## Mg-Nb-Rh compound Mg3NbRh4 (#139)
r2SCAN results
incompressibility: 154 GPa

## Nb2BN (#63)
r2SCAN results
incompressibility: 299 GPa

## Sc-Mg-Zn compound ScMg2Zn (#139)
r2SCAN results
incompressibility: 55 GPa

## rhodium palladium cadmium silicide Rh4Pd6CdSi5 (#6)
PBEsol results
incompressibility: 183 GPa

## Ca4N4SeS (#5)
PET-MAD-S 1.6 (machine-learned potential) results
incompressibility: 54 GPa

## rubidium copper bromide RbCu2Br3 (#63)
r²SCAN+rVV10 results
incompressibility: 20 GPa

## Y-Ti-Co compound YTi4Co5 (#123)
r2SCAN results
incompressibility: 138 GPa

## Sr2GeO2S2 (#12)
PBEsol results
incompressibility: 71 GPa

## D019 WCo3 (P63/mmc)
r2SCAN results
incompressibility: 254 GPa

## ZrRh4Ir (P4/mmm)
r2SCAN results
incompressibility: 255 GPa

## Sm-Cd compound Sm4Cd3 (#148)
r2SCAN results
incompressibility: 51 GPa

## titanium vanadium germanide TiV4Ge3 (#140)
r2SCAN results
incompressibility: 125 GPa

## calcium niobium oxide CaNb3O6 (#71)
r2SCAN results
incompressibility: 184 GPa

## yttrium nickel aluminum silicide Y2NiAl6Si4 (#166)
r2SCAN results
incompressibility: 91 GPa

## calcium nickel rhodium carbide CaNiRh2C (#123)
r2SCAN results
incompressibility: 180 GPa

## Pb3Bi2Te2Se4 (#166)
r²SCAN+rVV10 results
incompressibility: 38 GPa

## silver aluminum bromide AgAl2Br8 (#12)
r²SCAN+rVV10 results
incompressibility: 10 GPa

## AsP (C2/m)
r²SCAN+rVV10 results
incompressibility: 28 GPa

## Co3Se8 (R-3)
r2SCAN results
incompressibility: 81 GPa

## Mg8Mn3O11 (R-3m)
r2SCAN results
incompressibility: 165 GPa

## Ti-Nb-Mo compound Ti3Nb4Mo2 (#12)
r2SCAN results
incompressibility: 163 GPa

## Sc-Au compound ScAu (#51)
SevenNet-l3i5 (machine-learned potential) results
incompressibility: 106 GPa

## Mg-Pt-Zn compound Mg3PtZn (#59)
r2SCAN results
incompressibility: 69 GPa

## ZrCuAu (P-6m2)
r2SCAN results
incompressibility: 142 GPa